Simulation summary

With bond-order (force field), we obtain for CdZnTe2 (Pmm2, No. 25) a cell volume of 122.4 Å³ and a number of formula units Z of 1.
With r2SCAN meta-GGA, we obtain for Ti5NbN6 (P-3m1, No. 164) a cell volume of 116.7 Å³, a number of formula units Z of 1 and a volume per atom of 9.728 Å³.
Calculations on Ho2Sc3Se6 (C2/m) with r2SCAN meta-GGA yield a cell volume of 510.2 Å³ and a number of atoms in the cell of 22.
With r2SCAN+rVV10, we obtain for RbV2OTe2 (P4/mmm, No. 123) a cell volume (Z = 1) of 139.1 Å³ and a volume per atom of 23.19 Å³.
Calculations on AlB5P6 (P-6m2, No. 187) with revPBE+D3(BJ) yield a cell volume (Z = 1) of 187.7 Å³ and a volume per atom of 15.64 Å³.
Calculations on ordered SrHf0.5Zr0.5O3 (I4/m, No. 87) with MACE-MPA-0 (machine-learned potential) yield a cell volume of 283.6 Å³ and a number of atoms in the cell of 20.
Calculations on Fe2CoNi (R3m, No. 160) with MACE-MPA-0 (machine-learned potential) yield a cell volume (hexagonal axes, 12 atoms) of 138.6 Å³.
With DFT (PBEsol), we obtain for K4Sr3CdBi4 (I-42m, No. 121) a cell volume (24 atoms) of 995.1 Å³ and a volume per atom of 41.46 Å³.